Task: estimate the r²SCAN result for AlOs₃Tc₄ in P4/mmm.
Answer: total spin moment 0.00 μB per formula unit

Q: What does r2SCAN+rVV10 give for I₂OTh in P6₃/mmc?
A: The total spin moment is 0.00 μB per formula unit.